DFT results

Calculations on Mg2CoNb2O8 (C2/c) with r2SCAN+U yield a root-mean-square displacement of niobium atoms along a at 298 K of 0.064 angstrom, a root mean square displacement (RMSD) of Nb along the crystallographic b axis at 298 K of 0.064 angstrom, a √⟨u_c²⟩ of Nb at 298 K of 0.060 angstrom, a root-mean-square displacement of oxygen atoms along a at 298 K of 0.080 angstrom, a root mean square displacement (RMSD) of O along the crystallographic b axis at 298 K of 0.078 angstrom and a √⟨u_c²⟩ of O at 298 K of 0.075 angstrom.

With r²SCAN, we obtain for Rb2MgFeH6 (P-3m1) a √⟨u_c²⟩ of H at 298 K of 0.159 angstrom and a 298 K rms displacement ⟨u_⊥c²⟩^(1/2) of hydrogen atoms of 0.183 angstrom.

With r²SCAN, we obtain for Sr3Si2B6O16 (P-1, #2) a root-mean-square displacement of boron atoms along a at 298 K of 0.071 angstrom, a root mean square displacement (RMSD) of B along the crystallographic b axis at 298 K of 0.072 angstrom, a √⟨u_c²⟩ of B at 298 K of 0.069 angstrom, a root-mean-square displacement of oxygen atoms along a at 298 K of 0.080 angstrom, a root mean square displacement (RMSD) of O along the crystallographic b axis at 298 K of 0.086 angstrom and a √⟨u_c²⟩ of O at 298 K of 0.082 angstrom.

Calculations on CsGa3 (I-4m2) with r²SCAN yield a √⟨u_c²⟩ of Cs at 298 K of 0.120 angstrom, a 298 K rms displacement ⟨u_⊥c²⟩^(1/2) of cesium atoms of 0.126 angstrom, a √⟨u_c²⟩ of Ga at 298 K of 0.102 angstrom and a 298 K rms displacement ⟨u_⊥c²⟩^(1/2) of gallium atoms of 0.109 angstrom.

Calculations on SrCrP2O7 (P21/c, #14) with r2SCAN+U yield a root-mean-square displacement of strontium atoms along a at 298 K of 0.084 angstrom, a root mean square displacement (RMSD) of Sr along the crystallographic b axis at 298 K of 0.093 angstrom, a √⟨u_c²⟩ of Sr at 298 K of 0.090 angstrom, a root-mean-square displacement of chromium atoms along a at 298 K of 0.088 angstrom, a root mean square displacement (RMSD) of Cr along the crystallographic b axis at 298 K of 0.075 angstrom and a √⟨u_c²⟩ of Cr at 298 K of 0.076 angstrom.

Calculations on clinohedrite (CaZnSiO4·H2O) with r²SCAN yield a root-mean-square displacement of calcium atoms along a at 298 K of 0.086 angstrom, a root mean square displacement (RMSD) of Ca along the crystallographic b axis at 298 K of 0.083 angstrom, a √⟨u_c²⟩ of Ca at 298 K of 0.080 angstrom, a root-mean-square displacement of zinc atoms along a at 298 K of 0.088 angstrom, a root mean square displacement (RMSD) of Zn along the crystallographic b axis at 298 K of 0.079 angstrom and a √⟨u_c²⟩ of Zn at 298 K of 0.088 angstrom.

Calculations on Co2GeO3 (P-1, #2) with r2SCAN+U yield a root-mean-square displacement of cobalt atoms along a at 298 K of 0.093 angstrom, a root mean square displacement (RMSD) of Co along the crystallographic b axis at 298 K of 0.098 angstrom, a √⟨u_c²⟩ of Co at 298 K of 0.081 angstrom, a root-mean-square displacement of germanium atoms along a at 298 K of 0.077 angstrom, a root mean square displacement (RMSD) of Ge along the crystallographic b axis at 298 K of 0.095 angstrom and a √⟨u_c²⟩ of Ge at 298 K of 0.084 angstrom.

With r²SCAN, we obtain for NaSr3RuO6 (R-3c) a √⟨u_c²⟩ of O at 298 K of 0.079 angstrom and a 298 K rms displacement ⟨u_⊥c²⟩^(1/2) of oxygen atoms of 0.084 angstrom.

Calculations on SrMg2V2O8 (I41cd, #110) with r²SCAN yield a √⟨u_c²⟩ of O at 298 K of 0.092 angstrom and a 298 K rms displacement ⟨u_⊥c²⟩^(1/2) of oxygen atoms of 0.091 angstrom.

With r²SCAN, we obtain for ScAlTeO6 (P-31c) a √⟨u_c²⟩ of O at 298 K of 0.070 angstrom and a 298 K rms displacement ⟨u_⊥c²⟩^(1/2) of oxygen atoms of 0.066 angstrom.

With r2SCAN+U, we obtain for BaMnSnF6 (P3) a √⟨u_c²⟩ of Ba at 298 K of 0.094 angstrom, a 298 K rms displacement ⟨u_⊥c²⟩^(1/2) of barium atoms of 0.114 angstrom, a √⟨u_c²⟩ of Mn at 298 K of 0.142 angstrom, a 298 K rms displacement ⟨u_⊥c²⟩^(1/2) of manganese atoms of 0.092 angstrom, a √⟨u_c²⟩ of Sn at 298 K of 0.110 angstrom and a 298 K rms displacement ⟨u_⊥c²⟩^(1/2) of tin atoms of 0.110 angstrom.

Calculations on SrZr(PO4)2 (P-1, #2) with r²SCAN yield a root-mean-square displacement of strontium atoms along a at 298 K of 0.110 angstrom, a root mean square displacement (RMSD) of Sr along the crystallographic b axis at 298 K of 0.083 angstrom, a √⟨u_c²⟩ of Sr at 298 K of 0.108 angstrom, a root-mean-square displacement of zirconium atoms along a at 298 K of 0.065 angstrom, a root mean square displacement (RMSD) of Zr along the crystallographic b axis at 298 K of 0.071 angstrom and a √⟨u_c²⟩ of Zr at 298 K of 0.070 angstrom.